Computed values

LuPo (space group Fm-3m); r2SCAN+SOC; computed band gap: 0.00 eV
SrBi₂F₈ (strontium bismuth fluoride) (space group C2/m); DFT (r2SCAN); energy of formation: -3.04 eV per atom
intermetallic Y₂MgAg₃ (space group P3̄m1); DFT (r2SCAN); interband ε2 (0.5 eV): 115; interband ε2 (0.75 eV): 39; interband ε2 (1 eV): 16; interband ε2 (1.25 eV): 11; interband ε2 (1.5 eV): 9.3; interband ε2 (2 eV): 8.2
intermetallic SrCaAg (space group C2/m); DFT (r2SCAN); interband ε2 (0.5 eV): 43; interband ε2 (0.75 eV): 21; interband ε2 (1 eV): 17; interband ε2 (1.25 eV): 17; interband ε2 (1.5 eV): 16; interband ε2 (2 eV): 4.8
Ca₇Bi₃O₂ (calcium bismuth oxide) (space group Cmmm); r2SCAN+rVV10; net moment: 0.00 μB per atom
beta-gallium(III) oxide (space group C2/m), Be_Ga-Sn_Ga; hybrid DFT (HSE06); net spin moment (charge +1): 1 μB; net spin moment (charge 0): 0 μB
Ra₄SnI₄ (radium tin iodide) (space group C2/m); r2SCAN+rVV10; energy above hull: 17 meV/atom; cohesive energy: 3.35 eV/atom; density: 5.71 g/cm³; formation energy with spin-orbit coupling: -1.563 eV/atom
intermetallic Tb₈CoGa₃ (space group P6₃mc); DFT (r2SCAN); bulk modulus: 57 GPa
La6FePd2 (space group P21/c); DFT (r2SCAN); magnetisation: 0.046 T; spin polarisation at Fermi level: 6 %
Br2 Hg1 I1 K1 (space group P2₁/m); r2SCAN+rVV10 shifted to the HSE06 gap; onset of direct absorption at 1 per μm: 3.03 eV; computed onset above band gap: 0.02 eV; onset of direct absorption at 10 per μm: 3.63 eV; direct absorption at 589 nm: 0.00 per μm; efficiency of an ideal solar cell 0.5 μm thick by direct absorption: 4.1 %
MgZnGeSe4 (space group I-4); PET-MAD-S 1.6 (machine-learned potential); energy of formation: -0.78 eV per atom
Y₃CuSe₂ (yttrium copper selenide) (space group C2/m); DFT (r2SCAN); width of hyperbolic range: 0.00 eV; mean interband ε2 from 800 to 2500 nm: 26